Computed values

When a Cl substitutional on O (Cl_O) in Ba₂Si₃O₈ (No. 14) (crystallographic site 4e at (0.23, 0.23, 0.48), synthesis conditions most favoring the defect) is calculated with r2SCAN with HSE06 band edges, the formation energy with Fermi level at valence band top (charge +1) is -2.01 eV, the formation energy with Fermi level at valence band top (charge 0) is 3.18 eV and the formation energy with Fermi level at valence band top (charge -1) is 7.54 eV. We ran r2SCAN with HSE06 band edges on an Al substitutional on Si (Al_Si) in MgHgSi₂P₄ (No. 82) (2b (0 0 0.5), allowed μi giving the lowest defect E_form) and found that its formation energy with Fermi level at valence band top (charge 0) is 1.60 eV and its formation energy with Fermi level at valence band top (charge -1) is 1.76 eV. When an I substitutional on Te (I_Te) in AuAlTe₂ (No. 84) (growth conditions most conducive to defect formation) is calculated with r2SCAN+rVV10 with HSE06 band edges, the formation energy with Fermi level at valence band top (charge +1) is 0.08 eV, the formation energy with Fermi level at valence band top (charge 0) is 1.64 eV and the formation energy with Fermi level at valence band top (charge -1) is 2.88 eV. We ran r2SCAN+rVV10 with HSE06 band edges on an O substitutional on As (O_As) in CdAs₂ (No. 98) (growth conditions most conducive to defect formation) (remark: further charges may be stable) and found that its formation energy with Fermi level at valence band top (charge +1) is 1.06 eV, its formation energy with Fermi level at valence band top (charge 0) is 1.98 eV and its formation energy with Fermi level at valence band top (charge -1) is 2.96 eV. We ran r2SCAN with HSE06 band edges on Sn on Te's site in SrSnTeO6 (P312) (in the growth that favours it most) (remark: further charges may be stable) and found that its formation energy with Fermi level at valence band top (charge -1) is 5.57 eV and its formation energy with Fermi level at valence band top (charge -2) is 8.23 eV. We ran r2SCAN with HSE06 band edges on a missing As atom (v_As) in BeSnAsP (No. 24) (growth conditions most conducive to defect formation) and found that its formation energy with Fermi level at valence band top (charge +1) is 0.95 eV, its formation energy with Fermi level at valence band top (charge 0) is 1.42 eV and its formation energy with Fermi level at valence band top (charge -1) is 2.29 eV. When As on Si's site in SiC (P63mc) (site 2b at 1/3 2/3 0.31, in the growth that favours it most) is calculated with r2SCAN with HSE06 band edges (remark: further charges may be stable), the formation energy with Fermi level at valence band top (charge +1) is 0.11 eV and the formation energy with Fermi level at valence band top (charge 0) is 2.91 eV. When a F substitutional on O (F_O) in H-type La₂Si₂O₇ (Wyckoff 2i, x = 0.06, y = 0.98, z = 0.15, growth conditions giving the defect its lowest formation energy) is calculated with r2SCAN with HSE06 band edges (remark: further charges may be stable), the formation energy with Fermi level at valence band top (charge +1) is -3.59 eV, the formation energy with Fermi level at valence band top (charge 0) is 2.27 eV and the formation energy with Fermi level at valence band top (charge -1) is 6.31 eV. When a F substitutional on Se (F_Se) in Cu₂HfTe₂Se (No. 12) (growth conditions most conducive to defect formation) is calculated with r2SCAN with HSE06 band edges, the formation energy with Fermi level at valence band top (charge +1) is 1.71 eV, the formation energy with Fermi level at valence band top (charge 0) is 2.51 eV, the formation energy with Fermi level at valence band top (charge -1) is 3.09 eV and the formation energy with Fermi level at valence band top (charge -2) is 4.45 eV. We ran r2SCAN+rVV10 with HSE06 band edges on a Si substitutional on Al (Si_Al) in Al₄SbAs₃ (No. 215) (growth conditions most conducive to defect formation) and found that its formation energy with Fermi level at valence band top (charge +1) is -0.08 eV and its formation energy with Fermi level at valence band top (charge 0) is 1.25 eV. We ran r2SCAN with HSE06 band edges on Hf on the Ba site (Hf_Ba) in BaHf(BO₃)₂ (No. 167) (growth conditions most conducive to defect formation) and found that its formation energy with Fermi level at valence band top (charge +2) is -3.92 eV, its formation energy with Fermi level at valence band top (charge 0) is 4.84 eV, its formation energy with Fermi level at valence band top (charge -1) is 10.04 eV, its formation energy with Fermi level at valence band top (charge -2) is 15.40 eV and its formation energy with Fermi level at valence band top (charge -3) is 21.45 eV. We ran r2SCAN with HSE06 band edges on H in an interstitial position (Hᵢ) in YP₅O₁₄ (No. 15) (growth conditions most conducive to defect formation) and found that its formation energy with Fermi level at valence band top (charge +1) is -2.19 eV and its formation energy with Fermi level at valence band top (charge -1) is 5.59 eV. When a Ta substitutional on Zr (Ta_Zr) in ZrS₂ (No. 186) (growth conditions most conducive to defect formation) is calculated with r2SCAN+rVV10 with HSE06 band edges (remark: further charges may be stable), the formation energy with Fermi level at valence band top (charge +1) is -0.78 eV and the formation energy with Fermi level at valence band top (charge -1) is 2.62 eV. We ran r2SCAN+rVV10 with HSE06 band edges on a missing Bi atom (v_Bi) in Bi₃SbSe₆ (No. 11) (crystallographic site 2e at (0.42, 0.25, 0.85), synthesis conditions most favoring the defect) and found that its formation energy with Fermi level at valence band top (charge +3) is 0.03 eV, its formation energy with Fermi level at valence band top (charge +2) is 0.47 eV, its formation energy with Fermi level at valence band top (charge +1) is 0.50 eV, its formation energy with Fermi level at valence band top (charge -1) is 1.74 eV, its formation energy with Fermi level at valence band top (charge -2) is 2.49 eV and its formation energy with Fermi level at valence band top (charge -3) is 2.65 eV. When the Sb self-interstitial (Sbᵢ) in Li₃DySb₂ (No. 164) (growth conditions most conducive to defect formation) is calculated with r2SCAN with HSE06 band edges (remark: further charges may be stable), the formation energy with Fermi level at valence band top (charge 0) is 3.47 eV and the formation energy with Fermi level at valence band top (charge -1) is 3.48 eV. We ran r2SCAN with HSE06 band edges on Ni on Sc's site in Y3ScO6 (Ia-3) (in the growth that favours it most) and found that its formation energy with Fermi level at valence band top (charge +3) is -0.01 eV, its formation energy with Fermi level at valence band top (charge +2) is 0.48 eV, its formation energy with Fermi level at valence band top (charge +1) is 0.23 eV, its formation energy with Fermi level at valence band top (charge 0) is 1.80 eV, its formation energy with Fermi level at valence band top (charge -1) is 3.58 eV and its formation energy with Fermi level at valence band top (charge -2) is 8.21 eV. We ran r2SCAN with HSE06 band edges on Te vacancy in Cu10Te4S13 (Cm) (site 2a at 0.7 0 0.47, in the growth that favours it most) (remark: further charges may be stable) and found that its formation energy with Fermi level at valence band top (charge -4) is 6.46 eV. We ran r2SCAN with HSE06 band edges on the S self-interstitial (Sᵢ) in keutschite (AgCu₂AsS₄) (growth conditions most conducive to defect formation) and found that its formation energy with Fermi level at valence band top (charge +1) is 1.20 eV, its formation energy with Fermi level at valence band top (charge 0) is 1.76 eV and its formation energy with Fermi level at valence band top (charge -1) is 3.46 eV. When a Mg substitutional on In (Mg_In) in InGaO₃ (No. 148) (growth conditions most conducive to defect formation) is calculated with r2SCAN with HSE06 band edges, the formation energy with Fermi level at valence band top (charge +1) is 1.83 eV, the formation energy with Fermi level at valence band top (charge 0) is 1.84 eV and the formation energy with Fermi level at valence band top (charge -1) is 2.97 eV. We ran r2SCAN+rVV10 with HSE06 band edges on an In substitutional on Sn (In_Sn) in SnSiSe₃ (No. 14) (growth conditions most conducive to defect formation) and found that its formation energy with Fermi level at valence band top (charge +1) is 0.31 eV, its formation energy with Fermi level at valence band top (charge 0) is 0.88 eV and its formation energy with Fermi level at valence band top (charge -1) is 1.76 eV. When a missing N atom (v_N) in Sn₂O(CN₂) (No. 56) (atomic chemical potentials pinned by the products of host decomposition) is calculated with r2SCAN with HSE06 band edges, the formation energy with Fermi level at valence band top (charge +1) is 0.78 eV. When a Cl substitutional on Se (Cl_Se) in skutterudite Rh₂Ge₃Se₃ (18f (0.02, 0.19, 0.33), growth conditions giving the lowest defect formation energy) is calculated with r2SCAN with HSE06 band edges, the formation energy with Fermi level at valence band top (charge +1) is 0.74 eV and the formation energy with Fermi level at valence band top (charge 0) is 1.67 eV. When Al on the N site (Al_N) in Al₂(CN₂)₃ (No. 167) (atomic chemical potentials pinned by the products of host decomposition) is calculated with r2SCAN with HSE06 band edges (remark: further charges may be stable), the formation energy with Fermi level at valence band top (charge -2) is 14.54 eV. When F on Se's site in Si2Se3S (Cm) (site 2a at 0.12 0 0.35, in the growth that favours it most) is calculated with r2SCAN+rVV10 with HSE06 band edges, the formation energy with Fermi level at valence band top (charge +1) is 0.67 eV, the formation energy with Fermi level at valence band top (charge 0) is 1.71 eV and the formation energy with Fermi level at valence band top (charge -1) is 3.68 eV. When the O self-interstitial (Oᵢ) in Ba₂MgB₆O₁₂ (No. 148) (growth conditions most conducive to defect formation) is calculated with r2SCAN with HSE06 band edges (remark: further charges may be stable), the formation energy with Fermi level at valence band top (charge +2) is 2.13 eV, the formation energy with Fermi level at valence band top (charge +1) is 2.13 eV, the formation energy with Fermi level at valence band top (charge 0) is 2.49 eV, the formation energy with Fermi level at valence band top (charge -1) is 5.23 eV and the formation energy with Fermi level at valence band top (charge -2) is 8.02 eV. When Te on the Se site (Te_Se) in Sb₂TeSe₂ (No. 160) (lattice site 3a (0 0 0.83), growth environment most favourable for its incorporation) is calculated with r2SCAN+rVV10 with HSE06 band edges, the formation energy with Fermi level at valence band top (charge 0) is -0.04 eV. When a missing Na atom (v_Na) in Na₂CuH₃ (No. 64) (8f (0, 0.05, 0.15), at equilibrium with the competing phases the host would decompose into) is calculated with r2SCAN with HSE06 band edges (remark: further charges may be stable), the formation energy with Fermi level at valence band top (charge -1) is 2.38 eV. We ran r2SCAN with HSE06 band edges on Al on Ge's site in Cu2CdGeSe4 (Pmn21) (in the growth that favours it most) and found that its formation energy with Fermi level at valence band top (charge 0) is 0.85 eV and its formation energy with Fermi level at valence band top (charge -1) is 0.90 eV. We ran r2SCAN+rVV10 with HSE06 band edges on S on the Se site (S_Se) in Cd₄SeS₃ (No. 160) (growth conditions most conducive to defect formation) and found that its formation energy with Fermi level at valence band top (charge +1) is 0.37 eV and its formation energy with Fermi level at valence band top (charge 0) is -0.07 eV. When H in an interstitial position (Hᵢ) in AgCu₃O₂ (No. 166) (growth conditions most conducive to defect formation) is calculated with r2SCAN with HSE06 band edges, the formation energy with Fermi level at valence band top (charge +1) is 0.35 eV, the formation energy with Fermi level at valence band top (charge 0) is 1.74 eV and the formation energy with Fermi level at valence band top (charge -1) is 3.35 eV. When a Cl substitutional on O (Cl_O) in AgSnO(PO₄) (No. 15) (4e site (0, 0.08, 0.25), in equilibrium with the decomposition products of the host) is calculated with r2SCAN with HSE06 band edges (remark: further charges may be stable), the formation energy with Fermi level at valence band top (charge -1) is 7.25 eV. We ran r2SCAN with HSE06 band edges on a substitutional Pt atom (Pt_C) in C (No. 227) (growth conditions most conducive to defect formation) and found that its formation energy with Fermi level at valence band top (charge +2) is 9.13 eV, its formation energy with Fermi level at valence band top (charge +1) is 10.52 eV, its formation energy with Fermi level at valence band top (charge 0) is 13.16 eV, its formation energy with Fermi level at valence band top (charge -1) is 17.18 eV and its formation energy with Fermi level at valence band top (charge -2) is 22.27 eV.